DFT results

trigonal HfAs2O6F2 in P-3
functional: r²SCAN
magnetic moment: 0.00 Bohr magnetons per atom

LiAgF4 in I4/mcm
functional: r²SCAN
magnetic moment: 0.00 Bohr magnetons per atom

triclinic Fe3La4O12 in P-1
functional: r²SCAN
magnetic moment: 0.00 Bohr magnetons per atom

LuOCl in R-3m
functional: r²SCAN
magnetic moment: 0.00 Bohr magnetons per atom

rhombohedral Bi2Y4Te3 in R-3m
functional: r²SCAN+rVV10
magnetic moment: 0.00 Bohr magnetons per atom

TeO2 in P21/c
functional: r²SCAN+D4
magnetic moment: 0.00 Bohr magnetons per atom

orthorhombic B2P2O7F2 in P2_12_12
functional: r²SCAN
magnetic moment: 0.00 Bohr magnetons per atom

La3FeO5 in P63mc
functional: r²SCAN+U
magnetic moment: 0.00 Bohr magnetons per atom

orthorhombic TcCo3Bi4O12 in Pmm2
functional: r²SCAN
remark: the magnetic order is undecided
magnetic moment: 0.20 Bohr magnetons per atom

orthorhombic PdSr2H4 in Pnma
functional: r²SCAN
magnetic moment: 0.00 Bohr magnetons per atom

rhombohedral MgLi4P2 in R3m
functional: LAK
magnetic moment: 0.00 Bohr magnetons per atom

La2TiCrO7 in Cmc21
functional: r²SCAN
magnetic moment: 0.18 Bohr magnetons per atom

tetragonal CuCaSb2 in P4/nmm
functional: GGA-PBEsol
magnetic moment: 0.00 Bohr magnetons per atom

tetragonal MnCoF6 in P4/mmm
functional: r²SCAN+U
magnetic moment: 0.92 Bohr magnetons per atom

orthorhombic IrKO3 in Cmcm
functional: r²SCAN
magnetic moment: 0.00 Bohr magnetons per atom

orthorhombic AgNa3Te2 in Ibam
functional: rev-vdW-DF2
magnetic moment: 0.00 Bohr magnetons per atom